Simulation summary

DFT (r2SCAN) gives Au$_2$IrZn$_5$ (space group I4/mmm) a shear elastic modulus of 44.9 GPa, a modulus of elasticity in tension of 122 GPa, a lateral contraction ratio ν of 0.36, a calculated density of 12.9 g cm⁻³, a bulk modulus B of 149 GPa and a universal anisotropy of 1.2.
DFT (r2SCAN) gives F$_2$K$_9$O$_{32}$Si$_{12}$Sm$_3$ (space group P$\bar{1}$) a shear elastic modulus of 32.0 GPa, a modulus of elasticity in tension of 80.5 GPa, a lateral contraction ratio ν of 0.26, a calculated density of 3.14 g cm⁻³, a bulk modulus B of 54.9 GPa and a universal anisotropy of 0.50.
DFT (r2SCAN) gives ScTi2N2 (space group Immm) a shear elastic modulus of 133 GPa and a modulus of elasticity in tension of 321 GPa.
DFT (r2SCAN) predicts that Cu$_4$Ge$_2$Mg (space group R$\bar{3}$m) has a shear elastic modulus of 24.2 GPa, a modulus of elasticity in tension of 66.6 GPa, a lateral contraction ratio ν of 0.38, a calculated density of 6.86 g cm⁻³, a bulk modulus B of 84.9 GPa and a universal anisotropy of 4.8.
DFT (r2SCAN) predicts that TiNi12Ge3 (space group P4/mmm) has a shear elastic modulus of 95.1 GPa, a modulus of elasticity in tension of 248 GPa, a lateral contraction ratio ν of 0.31, a calculated density of 9.06 g cm⁻³, a bulk modulus B of 215 GPa and a universal anisotropy of 0.60.
DFT (r2SCAN) gives La$_2$O$_4$Pt (space group I4/mmm) a shear elastic modulus of 64.9 GPa, a modulus of elasticity in tension of 169 GPa, a lateral contraction ratio ν of 0.30, a calculated density of 8.50 g cm⁻³, a bulk modulus B of 135 GPa and a universal anisotropy of 1.2.
DFT (r2SCAN) gives ZrCoNiSi2 (space group I-4m2) a shear elastic modulus of 104 GPa, a modulus of elasticity in tension of 263 GPa, a lateral contraction ratio ν of 0.26, a calculated density of 6.49 g cm⁻³, a bulk modulus B of 180 GPa and a universal anisotropy of 0.11.
r2SCAN+rVV10 gives C$_{10}$H$_6$Ag$_2$N$_{10}$O$_6$ (space group C2/c) a shear elastic modulus of 7.7 GPa, a modulus of elasticity in tension of 21.1 GPa, a lateral contraction ratio ν of 0.37, a calculated density of 2.59 g cm⁻³, a bulk modulus B of 25.7 GPa and a universal anisotropy of 3.0.
DFT (r2SCAN) predicts that CrB-type vanadium monoboride has a shear elastic modulus of 247 GPa and a modulus of elasticity in tension of 577 GPa.
r2SCAN+U gives trirutile F$_6$Fe$_2$Li (space group P4$_2$/mnm) a shear elastic modulus of 39.6 GPa, a modulus of elasticity in tension of 103 GPa, a lateral contraction ratio ν of 0.30, a calculated density of 3.89 g cm⁻³, a bulk modulus B of 88.0 GPa and a universal anisotropy of 1.1.
DFT (r2SCAN) gives barium holmium tantalate (Ba$_2$HoTaO$_6$) (space group Fm$\bar{3}$m) a shear elastic modulus of 91.9 GPa, a modulus of elasticity in tension of 230 GPa, a lateral contraction ratio ν of 0.25, a calculated density of 7.92 g cm⁻³, a bulk modulus B of 156 GPa and a universal anisotropy of 0.24.
r2SCAN+rVV10 gives As$_4$CdGe$_2$Mg (space group I$\bar{4}$) a shear elastic modulus of 29.8 GPa, a modulus of elasticity in tension of 77.2 GPa, a lateral contraction ratio ν of 0.29, a calculated density of 4.90 g cm⁻³, a bulk modulus B of 62.4 GPa and a universal anisotropy of 0.77.
DFT (r2SCAN) predicts that CdNaP (space group P6$_3$/mmc) has a shear elastic modulus of 21 GPa and a modulus of elasticity in tension of 52 GPa.
DFT (r2SCAN) predicts that AuGe13Si17P (space group Pm) has a shear elastic modulus of 55.3 GPa, a modulus of elasticity in tension of 136 GPa, a lateral contraction ratio ν of 0.23, a calculated density of 4.05 g cm⁻³, a bulk modulus B of 85.2 GPa and a universal anisotropy of 0.41.
DFT (r2SCAN) gives Al$_3$Au$_2$HfNiZr$_2$ (space group Amm2) a shear elastic modulus of 71.8 GPa, a modulus of elasticity in tension of 186 GPa, a lateral contraction ratio ν of 0.29, a calculated density of 9.42 g cm⁻³, a bulk modulus B of 149 GPa and a universal anisotropy of 0.71.
DFT (r2SCAN) predicts that Ba2La(CO3)3F (space group P21/m) has a shear elastic modulus of 33 GPa and a modulus of elasticity in tension of 85 GPa.